DFT results

[LMBJ] PdBaO₃ (P6₃mc, No. 186), -1.2% uniaxial strain along [11-20]: computed smallest direct gap = 3.021 eV
[r2SCAN] AgSbS (Pnma), (100) surface, 12.3 Å film: surface energy = 0.27 J/m2
[HSE06] FeAlGa (Fdd2): volume = 12.5 Å³/atom
[r2SCAN+rVV10] PaAgCsTe₄ (P2₁/m, No. 11): mean Bader charge (Cs) = 0.76 e, mean Bader charge (Ag) = 0.01 e, mean Bader charge (Pa) = 1.87 e, mean Bader charge (Te) = -0.66 e
[r2SCAN+rVV10 shifted to the HSE06 gap] C9H10N4O3 (P-1): refractive index at long wavelengths = 1.70, electronic permittivity = 2.88, refractive index at 589 nm = 1.73, birefringence at long wavelengths = 0.401, birefringence at 589 nm = 0.444, Abbe number = 27
[r2SCAN+rVV10] AlCdCsSb₂ (Cmme, No. 67): nearest neighbours (Cd–Sb) = 2.68 Å, nearest neighbours (Al–Sb) = 2.73 Å, nearest neighbours (Cs–Sb) = 3.97 Å
[r2SCAN+rVV10] Cs2PaBr2Cl4 (C2/m): bulk modulus = 17 GPa
[r2SCAN] NpCa₃Na₂O₆ (C2/m, No. 12): distance to the next valence band of its spin = 0.00 eV
[r2SCAN] GaIrRhMn (F4̄3m, No. 216): shear modulus = 88.5 GPa, Young's modulus = 234 GPa, Poisson ratio = 0.32, density = 12.7 g/cm³, hydrostatic bulk modulus = 218 GPa, universal anisotropy index = 1.1
[PBEsol] ordered PbSnS₀.₅Te₀.₇₅Se₀.₇₅ (P2/m, No. 10): formation energy = -0.41 eV/atom
[r2SCAN] Zn₂CuBaF₈ (P1̄, No. 2): gap slope with pressure = -74.2 meV/GPa, computed gap slope with log volume = 2.84 eV, computed least direct gap slope with log volume = 3.01 eV, log moment slope with log volume = 0.15, hydrostatic bulk modulus = 38.3 GPa
[r2SCAN] In₄AuAg₃Ba₂ (P4̄m2, No. 115): field gradient Vzz (Ba) = 0.59 ×10²¹ V/m², field gradient's asymmetry (Ba) = 0.72, quadrupole coupling size (Ba) = 3.36 MHz, highest NQR line (Ba) = 1.82 MHz
[r2SCAN+rVV10 and r2SCAN] Ba2Sr2BiSbO (I4mm) (remark: signs depend on the cell's orientation): piezoelectric strain coefficient (d15) = 1.1 pC/N, piezoelectric strain coefficient (d31) = -3.7 pC/N, piezoelectric strain coefficient (d33) = 17.6 pC/N
[HSE06] TaNa₂FrO₄ (I4̄2m, No. 121): lowest optical phonon at the zone centre (negative if imaginary) = 72.75 cm⁻¹
[r2SCAN+U shifted to the HSE06 gap] MgNi₄O₉ (P2/c, No. 13): refractive index at long wavelengths = 2.41, electronic permittivity = 5.79, birefringence at long wavelengths = 1.060, birefringence at 589 nm = 0.618, onset of direct absorption at 1 per μm = 1.81 eV
[r2SCAN+rVV10] PaSBr₃ (C2/m, No. 12): volume = 29.9 Å³/atom